Computed values

Task: estimate the r2SCAN+rVV10, harmonic result for As2O3 (Fdd2).
Answer: ratio of the lowest phonon gap's upper edge to its lower (1 if there is no gap) by r2SCAN 1.56, zero-point energy by r2SCAN 66.5 meV per atom, vibrational entropy at 298 K by r2SCAN 119.5 J/(mol K) and harmonic heat capacity at 298 K by r2SCAN 94.0 J/(mol K)
Experimentally, As2O3 (arsenolite, Fd-3m) has a standard entropy of 25.6 cal/(mol K) (298.15 K). Experimentally, As4O6 (cubic, Fd-3m) has a heat capacity of 191.29 J/(mol K) (298 K).

Task: estimate the r2SCAN, harmonic result for tetragonal LaAu3In4 (P4/mmm) (element: La).
Answer: ratio of the lowest phonon gap's upper edge to its lower (1 if there is no gap) by r2SCAN 1, zero-point energy by r2SCAN 17.5 meV per atom, vibrational entropy at 298 K by r2SCAN 384.8 J/(mol K), mean frequency of La's vibrations by r2SCAN 67 cm⁻¹, mean force constant of La by r2SCAN 38 N/m and root-mean-square displacement of La along one axis at 0 K by r2SCAN 0.0439 Å

Q: What does r2SCAN+rVV10, harmonic give for monoclinic PaTaO5 (C2/c)?
A: The ratio of the lowest phonon gap's upper edge to its lower (1 if there is no gap) by r2SCAN is 1, the zero-point energy by r2SCAN is 61.1 meV per atom, the vibrational entropy at 298 K by r2SCAN is 156.1 J/(mol K) and the harmonic heat capacity at 298 K by r2SCAN is 138.6 J/(mol K).

Q: What does r2SCAN, harmonic give for cubic Pa3Co3Sb4 (I-43d) (element: Sb)?
A: The ratio of the lowest phonon gap's upper edge to its lower (1 if there is no gap) by r2SCAN is 1.11, the zero-point energy by r2SCAN is 26.1 meV per atom, the vibrational entropy at 298 K by r2SCAN is 372 J/(mol K), the mean frequency of Sb's vibrations by r2SCAN is 147 cm⁻¹, the mean force constant of Sb by r2SCAN is 168 N/m and the root-mean-square displacement of Sb along one axis at 0 K by r2SCAN is 0.033 Å.